First-principles data

Within r²SCAN+rVV10 with HSE06 band edges, a Sb substitutional on Ge in orthorhombic Ag2GeTeS2 (space group Imm2, no. 44) is found to have a zero phonon line (hole capture at charge 0) of 0.56 eV, a relaxation energy (hole capture at charge 0) of 0.25 eV, a mean phonon energy (hole capture at charge 0) of 23 meV, a lower bound on the Huang Rhys factor (hole capture at charge 0) of 11.1, a classical barrier to nonradiative capture (hole capture at charge 0) of 0.10 eV and an emission peak if radiative (hole capture at charge 0) of 0.31 eV.

Interstitial H in BiMgVO5 (space group P21/c) was studied in r²SCAN with HSE06 band edges, where its zero phonon line (hole capture at charge 0) equals 3.21 eV, its relaxation energy (hole capture at charge 0) equals 1.15 eV, its mean phonon energy (hole capture at charge 0) equals 77 meV, its lower bound on the Huang Rhys factor (hole capture at charge 0) equals 14.9, its classical barrier to nonradiative capture (hole capture at charge 0) equals 0.92 eV and its emission peak if radiative (hole capture at charge 0) equals 2.06 eV.

A Cr substitutional on Mg in orthorhombic MgAl2O4 (space group Cmcm, no. 63) was studied in r²SCAN with HSE06 band edges, where its zero phonon line (hole capture at charge 0) equals 3.85 eV, its relaxation energy (hole capture at charge 0) equals 1.45 eV, its mean phonon energy (hole capture at charge 0) equals 68 meV, its lower bound on the Huang Rhys factor (hole capture at charge 0) equals 21.3, its classical barrier to nonradiative capture (hole capture at charge 0) equals 0.99 eV and its emission peak if radiative (hole capture at charge 0) equals 2.40 eV.

An I substitutional on Te in hexagonal ZnTe (space group P63mc, no. 186) was studied in r²SCAN+rVV10 with HSE06 band edges, where its zero phonon line (hole capture at charge -1) equals 1.92 eV, its relaxation energy (hole capture at charge -1) equals 0.40 eV, its mean phonon energy (hole capture at charge -1) equals 12 meV, its lower bound on the Huang Rhys factor (hole capture at charge -1) equals 33.8, its classical barrier to nonradiative capture (hole capture at charge -1) equals 1.46 eV and its emission peak if radiative (hole capture at charge -1) equals 1.52 eV.

An interstitial Ta atom in monoclinic ZrO2 was studied in HSE06 hybrid DFT (remark: further charges may be stable), where its zero phonon line (electron capture at charge +5) equals 3.02 eV, its relaxation energy (electron capture at charge +5) equals 1.01 eV, its mean phonon energy (electron capture at charge +5) equals 73 meV, its lower bound on the Huang Rhys factor (electron capture at charge +5) equals 13.8, its classical barrier to nonradiative capture (electron capture at charge +5) equals 1.00 eV and its emission peak if radiative (electron capture at charge +5) equals 2.01 eV.

A Se antisite on the Ga site in orthorhombic Ga5P3Se3 (space group Pmm2, no. 25) (site multiplicity 2, Wyckoff letter h, frac. coords 0.5 0.16 0.5) was studied in r²SCAN with HSE06 band edges (remark: further charges may be stable), where its zero phonon line (electron capture at charge 0) equals 1.25 eV, its relaxation energy (electron capture at charge 0) equals 0.46 eV, its mean phonon energy (electron capture at charge 0) equals 23 meV, its lower bound on the Huang Rhys factor (electron capture at charge 0) equals 19.8, its classical barrier to nonradiative capture (electron capture at charge 0) equals 0.33 eV and its emission peak if radiative (electron capture at charge 0) equals 0.78 eV.

Within r²SCAN+rVV10 with HSE06 band edges, a S vacancy defect in α-GeS (remark: further charges may be stable) is found to have a zero phonon line (hole capture at charge -1) of 0.99 eV, a relaxation energy (hole capture at charge -1) of 0.46 eV, a mean phonon energy (hole capture at charge -1) of 14 meV, a lower bound on the Huang Rhys factor (hole capture at charge -1) of 32.4, a classical barrier to nonradiative capture (hole capture at charge -1) of 0.15 eV and an emission peak if radiative (hole capture at charge -1) of 0.53 eV.

A Mg substitutional on Al in rhombohedral In3AlO6 (space group R-3, no. 148) (Wyckoff 3b, (x, y, z) = (0, 0, 0.5)) was studied in r²SCAN with HSE06 band edges (remark: further charges may be stable), where its zero phonon line (electron capture at charge 0) equals 2.48 eV, its relaxation energy (electron capture at charge 0) equals 0.88 eV, its mean phonon energy (electron capture at charge 0) equals 52 meV, its lower bound on the Huang Rhys factor (electron capture at charge 0) equals 17.0, its classical barrier to nonradiative capture (electron capture at charge 0) equals 0.73 eV and its emission peak if radiative (electron capture at charge 0) equals 1.60 eV.

Within r²SCAN with HSE06 band edges, a Ba vacancy defect in triclinic Ba3(VO)2(PO4)4 (space group P-1, no. 2) (Wyck. 2i, x/a = 0.42, y/b = 0.79, z/c = 0.41) (remark: further charges may be stable) is found to have a zero phonon line (electron capture at charge -1) of 1.74 eV, a relaxation energy (electron capture at charge -1) of 1.14 eV, a mean phonon energy (electron capture at charge -1) of 73 meV, a lower bound on the Huang Rhys factor (electron capture at charge -1) of 15.6 and a classical barrier to nonradiative capture (electron capture at charge -1) of 0.08 eV.

A F substitutional on S in triclinic Ag10Si3S11 (space group P-1, no. 2) (Wyck. 2i, x/a = 0.28, y/b = 0.16, z/c = 0.61) was studied in r²SCAN with HSE06 band edges, where its zero phonon line (hole capture at charge -1) equals 1.35 eV, its relaxation energy (hole capture at charge -1) equals 0.46 eV, its mean phonon energy (hole capture at charge -1) equals 20 meV, its classical barrier to nonradiative capture (hole capture at charge -1) equals 0.43 eV, its emission peak if radiative (hole capture at charge -1) equals 0.89 eV and its emission width at 300 K (hole capture at charge -1) equals 0.37 eV.

Within DD-RSH-CAM, a Sb substitutional on Ga in GaAs is found to have a zero phonon line (hole capture at charge +1) of 0.88 eV, a relaxation energy (hole capture at charge +1) of 0.29 eV, a mean phonon energy (hole capture at charge +1) of 24 meV, a lower bound on the Huang Rhys factor (hole capture at charge +1) of 12.1, a classical barrier to nonradiative capture (hole capture at charge +1) of 0.30 eV and an emission peak if radiative (hole capture at charge +1) of 0.59 eV.

A Mn substitutional on In in monoclinic AgCdInS3 (space group Cm, no. 8) was studied in r²SCAN+rVV10 with HSE06 band edges, where its zero phonon line (electron capture at charge 0) equals 0.86 eV.

Within r²SCAN with HSE06 band edges, an Y self-interstitial in monoclinic Y(CN2)F (space group P21/m, no. 11) is found to have a zero phonon line (electron capture at charge +2) of 2.37 eV, a relaxation energy (electron capture at charge +2) of 1.29 eV, an emission peak if radiative (electron capture at charge +2) of 1.09 eV and an emission width at 300 K (electron capture at charge +2) of 0.70 eV.

Within r²SCAN with HSE06 band edges, a Tb substitutional on Na in rhombohedral Na3Sn2ClF6 (space group R-3c, no. 167) (12c (0, 0, 0.18)) (remark: further charges may be stable) is found to have a zero phonon line (hole capture at charge +1) of 2.61 eV, a relaxation energy (hole capture at charge +1) of 1.20 eV, a mean phonon energy (hole capture at charge +1) of 36 meV, a lower bound on the Huang Rhys factor (hole capture at charge +1) of 33.7, a classical barrier to nonradiative capture (hole capture at charge +1) of 0.41 eV and an emission peak if radiative (hole capture at charge +1) of 1.41 eV.

Within r²SCAN+rVV10 with HSE06 band edges, F on Se's site in Si2Se3S (space group Cm) (site 2a at 0.12 0 0.35) is found to have a zero phonon line (electron capture at charge +1) of 1.85 eV and a classical barrier to nonradiative capture (electron capture at charge +1) of 0.03 eV.

An O self-interstitial in orthorhombic Al4CO4 (space group Cmc21, no. 36) was studied in r²SCAN with HSE06 band edges (remark: further charges may be stable), where its zero phonon line (hole capture at charge -2) equals 3.37 eV, its relaxation energy (hole capture at charge -2) equals 1.40 eV, its emission peak if radiative (hole capture at charge -2) equals 1.96 eV and its emission width at 300 K (hole capture at charge -2) equals 0.71 eV.

Within r²SCAN with HSE06 band edges, a Cl substitutional on O in cubic Sr6ZrO8 (space group Fm-3m, no. 225) (24e Wyckoff site, (x, y, z) = (0.21, 0, 0)) (remark: further charges may be stable) is found to have a zero phonon line (hole capture at charge 0) of 4.79 eV, a relaxation energy (hole capture at charge 0) of 1.19 eV, a mean phonon energy (hole capture at charge 0) of 57 meV, a lower bound on the Huang Rhys factor (hole capture at charge 0) of 20.8, a classical barrier to nonradiative capture (hole capture at charge 0) of 2.71 eV and an emission peak if radiative (hole capture at charge 0) of 3.60 eV.

A Mg substitutional on Y in YAlO3 perovskite was studied in r²SCAN with HSE06 band edges, where its zero phonon line (electron capture at charge 0) equals 6.24 eV, its relaxation energy (electron capture at charge 0) equals 1.29 eV, its mean phonon energy (electron capture at charge 0) equals 61 meV, its lower bound on the Huang Rhys factor (electron capture at charge 0) equals 21.2, its classical barrier to nonradiative capture (electron capture at charge 0) equals 4.74 eV and its emission peak if radiative (electron capture at charge 0) equals 4.95 eV.

A Ba vacancy defect in stillwellite-type BaBPO5 was studied in r²SCAN with HSE06 band edges, where its zero phonon line (electron capture at charge -1) equals 5.46 eV, its relaxation energy (electron capture at charge -1) equals 1.40 eV, its mean phonon energy (electron capture at charge -1) equals 82 meV, its lower bound on the Huang Rhys factor (electron capture at charge -1) equals 17.0, its classical barrier to nonradiative capture (electron capture at charge -1) equals 2.94 eV and its emission peak if radiative (electron capture at charge -1) equals 4.06 eV.

Within r²SCAN with HSE06 band edges, a Co substitutional on Zr in baghdadite (Ca3ZrSi2O9) is found to have a zero phonon line (hole capture at charge -2) of 3.69 eV, a relaxation energy (hole capture at charge -2) of 1.20 eV, a mean phonon energy (hole capture at charge -2) of 64 meV, a lower bound on the Huang Rhys factor (hole capture at charge -2) of 18.8, a classical barrier to nonradiative capture (hole capture at charge -2) of 1.29 eV and an emission peak if radiative (hole capture at charge -2) of 2.49 eV.

A Nb substitutional on Zr in tetragonal Zr3GeO8 (space group I-42m, no. 121) (2a site at (0, 0, 0)) was studied in DD-RSH-CAM, where its zero phonon line (hole capture at charge 0) equals 3.60 eV, its relaxation energy (hole capture at charge 0) equals 0.89 eV, its mean phonon energy (hole capture at charge 0) equals 76 meV, its lower bound on the Huang Rhys factor (hole capture at charge 0) equals 11.6, its classical barrier to nonradiative capture (hole capture at charge 0) equals 2.08 eV and its emission peak if radiative (hole capture at charge 0) equals 2.71 eV.

Within r²SCAN with HSE06 band edges, interstitial O in Sr3ZnPdO6 (space group R-3c) is found to have a zero phonon line (hole capture at charge -1) of 2.63 eV, a relaxation energy (hole capture at charge -1) of 1.78 eV, an emission peak if radiative (hole capture at charge -1) of 0.84 eV and an emission width at 300 K (hole capture at charge -1) of 0.73 eV.

Within r²SCAN with HSE06 band edges, a P antisite on the Ga site in cubic Ga4AsP3 (space group P-43m, no. 215) is found to have a zero phonon line (electron capture at charge +2) of 1.07 eV, a relaxation energy (electron capture at charge +2) of 0.27 eV, a mean phonon energy (electron capture at charge +2) of 32 meV, a lower bound on the Huang Rhys factor (electron capture at charge +2) of 8.6, a classical barrier to nonradiative capture (electron capture at charge +2) of 0.58 eV and an emission peak if radiative (electron capture at charge +2) of 0.79 eV.

An O self-interstitial in orthorhombic Zn(NH3)CO3 (space group Pna21, no. 33) was studied in r²SCAN+rVV10 with HSE06 band edges, where its zero phonon line (hole capture at charge -1) equals 3.08 eV and its relaxation energy (hole capture at charge -1) equals 2.55 eV.

A Ho substitutional on Ag in trigonal BaAg2MgV2O8 (space group P-3, no. 147) was studied in r²SCAN with HSE06 band edges (remark: further charges may be stable), where its zero phonon line (hole capture at charge +1) equals 3.21 eV, its relaxation energy (hole capture at charge +1) equals 0.96 eV, its mean phonon energy (hole capture at charge +1) equals 63 meV, its classical barrier to nonradiative capture (hole capture at charge +1) equals 1.31 eV, its emission peak if radiative (hole capture at charge +1) equals 2.25 eV and its emission width at 300 K (hole capture at charge +1) equals 0.63 eV.

Within r²SCAN with HSE06 band edges, Sr vacancy in Sr6SnO8 (space group Fm-3m) is found to have a zero phonon line (electron capture at charge -1) of 2.31 eV, a relaxation energy (electron capture at charge -1) of 1.06 eV, a mean phonon energy (electron capture at charge -1) of 43 meV, a lower bound on the Huang Rhys factor (electron capture at charge -1) of 24.4, a classical barrier to nonradiative capture (electron capture at charge -1) of 0.37 eV and an emission peak if radiative (electron capture at charge -1) of 1.25 eV.

Within r²SCAN with HSE06 band edges, Hf vacancy in Hf3N4 (space group C2/m) (site 2a at 0 0 0) is found to have a zero phonon line (electron capture at charge +2) of 1.72 eV and a classical barrier to nonradiative capture (electron capture at charge +2) of 0.00 eV.

Within r²SCAN with HSE06 band edges, a Si self-interstitial in open-framework Si (Si24) (space group Cmcm, no. 63) is found to have a zero phonon line (electron capture at charge +1) of 0.60 eV, a relaxation energy (electron capture at charge +1) of 0.09 eV, an emission peak if radiative (electron capture at charge +1) of 0.50 eV and an emission width at 300 K (electron capture at charge +1) of 0.18 eV.

Within r²SCAN with HSE06 band edges, a Se vacancy defect in monoclinic Zn3SeS2 (space group Cc, no. 9) (remark: further charges may be stable) is found to have a zero phonon line (electron capture at charge +1) of 1.83 eV, a relaxation energy (electron capture at charge +1) of 1.17 eV, a mean phonon energy (electron capture at charge +1) of 14 meV, a lower bound on the Huang Rhys factor (electron capture at charge +1) of 85.6, a classical barrier to nonradiative capture (electron capture at charge +1) of 0.09 eV and an emission peak if radiative (electron capture at charge +1) of 0.66 eV.

Within r²SCAN with HSE06 band edges, interstitial S in cubic ZnIn2S4 (space group Fd-3m) (remark: further charges may be stable) is found to have a zero phonon line (electron capture at charge +2) of 1.49 eV and a classical barrier to nonradiative capture (electron capture at charge +2) of 0.00 eV.

Within r²SCAN with HSE06 band edges, a Ti substitutional on Nb in rhombohedral Li4TaNb3O12 (space group R3, no. 146) (3a site at (0, 0, 0.86)) is found to have a zero phonon line (electron capture at charge 0) of 3.99 eV, a relaxation energy (electron capture at charge 0) of 1.32 eV, a mean phonon energy (electron capture at charge 0) of 57 meV, a lower bound on the Huang Rhys factor (electron capture at charge 0) of 23.3 and an emission peak if radiative (electron capture at charge 0) of 2.67 eV.

Within r²SCAN+rVV10 with HSE06 band edges, a N substitutional on O in monoclinic C16H6O8Pb2 (space group C2/m, no. 12) (8j site at (0.2, 0.19, 0.79)) is found to have a zero phonon line (electron capture at charge 0) of 1.81 eV, a relaxation energy (electron capture at charge 0) of 1.09 eV, a mean phonon energy (electron capture at charge 0) of 58 meV, a classical barrier to nonradiative capture (electron capture at charge 0) of 0.12 eV, an emission peak if radiative (electron capture at charge 0) of 0.72 eV and an emission width at 300 K (electron capture at charge 0) of 0.66 eV.